Simulation summary

Compound  Space group  System  Functional  Seebeck coefficient (1e+18 cm⁻³ doping, 600 K) [μV K⁻¹]  Seebeck coefficient (1e+19 cm⁻³ doping, 600 K) [μV K⁻¹]  Seebeck coefficient (1e+20 cm⁻³ doping, 600 K) [μV K⁻¹]  Seebeck coefficient (1e+21 cm⁻³ doping, 600 K) [μV K⁻¹]
LiBaB₃S₆  Cc  n-type conduction  r2SCAN + SOC  -716  -518  -319  -119